Computed values

Na<sub>4</sub>La<sub>3</sub>CeS<sub>8</sub> (R-3m); r2SCAN+rVV10 (remark: without LO-TO splitting); highest Γ-point phonon frequency 268 1/cm
Y<sub>6</sub>C<sub>3</sub>Se<sub>2</sub>S (C2/m), +0.5% biaxial strain parallel to (001); r2SCAN (remark: without LO-TO splitting); highest Γ-point phonon frequency 457 1/cm